Q: What does derived from HSE06 under pressure (with r2SCAN+rVV10's cells and pressures) give for Rb2LiInBr6 [Fm-3m, cubic]?
A: The absolute value of dE_g/d ln V in HSE06 is 0.99 eV.